Simulation summary

Crystal  Symmetry  System  Method  Remark  Result
RTP (RbTiO(PO4))  -  rubidium interstitial  r2SCAN with HSE06 band edges  further charges may be stable  E(+1/0) - E_VBM 3.74 eV; E_CBM - E(+1/0) 1.04 eV
MgZnS2  Pmc21  Fe on Mg's site  HSE  -  E(+1/0) - E_VBM 0.97 eV; E_CBM - E(+1/0) 2.92 eV; E(0/−1) - E_VBM 3.78 eV; E_CBM - E(0/−1) 0.10 eV
SiAs4Se8  No. 216  vacancy on the silicon sublattice  r2SCAN+rVV10 with HSE06 band edges  -  E(0/−4) - E_VBM 0.40 eV; E_CBM - E(0/−4) 0.63 eV
Ag2MgGeS4  I-4  N on S's site  DD-RSH-CAM  -  E(0/−1) - E_VBM 1.23 eV; E_CBM - E(0/−1) 1.85 eV
BaYCuSe3  No. 63  hydrogen at an interstitial site  r2SCAN+rVV10 with HSE06 band edges  further charges may be stable  E(+1/−1) - E_VBM 1.21 eV; E_CBM - E(+1/−1) 0.56 eV
AgZnVO4  No. 82  lithium-for-zinc substitution  HSE  further charges may be stable  E(0/−1) - E_VBM 0.65 eV; E_CBM - E(0/−1) 3.12 eV
monoclinic HfO2  -  sulfur-for-oxygen substitution paired with a carbon-for-oxygen substitution  PBE0  the host may rearrange around C_O–S_O(+8); C_O–S_O(+8) may not be converged; C_O–S_O(+6) may not be converged; a level of C_O–S_O may be missing  E(+8/+6) - E_VBM 1.03 eV
Sr6CaHf(BO3)6  R-3  Al on Hf's site  DD-RSH-CAM  further charges may be stable  E(0/−1) - E_VBM 2.23 eV; E_CBM - E(0/−1) 6.34 eV
DyPSe3S  No. 2  dysprosium interstitial  HSE  4f levels left out  E(+3/+1) - E_VBM 0.70 eV; E_CBM - E(+3/+1) 1.43 eV
Sr3AlAs3  No. 64  lithium-for-strontium substitution, site 8f at 0 0.17 0.15  DD-RSH-CAM  further charges may be stable  E(0/−1) - E_VBM 0.34 eV; E_CBM - E(0/−1) 1.40 eV
BaAgSb  No. 194  tin-for-antimony substitution  HSE  -  E(0/−1) - E_VBM 0.00 eV; E_CBM - E(0/−1) 0.51 eV
brannerite CdV2O6  -  molybdenum-for-vanadium substitution  r2SCAN with HSE06 band edges  further charges may be stable  E(+1/0) - E_VBM 2.91 eV
Ba3SrO4  Cmmm  N on O's site, site 4h at 0.26 0 0.5  r2SCAN with HSE06 band edges  -  E(0/−1) - E_VBM 2.07 eV; E_CBM - E(0/−1) 1.33 eV
SrCu2O2  No. 141  vacancy on the oxygen sublattice  HSE  -  E(+2/+1) - E_VBM 0.18 eV; E_CBM - E(+2/+1) 3.01 eV; E(+1/0) - E_VBM 0.72 eV; E_CBM - E(+1/0) 2.47 eV
ordered Cd0.5Zn0.5Te  No. 115  hydrogen at an interstitial site  DD-RSH-CAM  -  E(+1/−1) - E_VBM 1.26 eV; E_CBM - E(+1/−1) 0.99 eV
anatase TiO2  -  iron-for-titanium substitution  r2SCAN with HSE06 band edges  further charges may be stable  E(+1/0) - E_VBM 1.48 eV; E_CBM - E(+1/0) 2.16 eV; E(0/−1) - E_VBM 1.54 eV; E_CBM - E(0/−1) 2.10 eV; E(−1/−2) - E_VBM 3.38 eV; E_CBM - E(−1/−2) 0.25 eV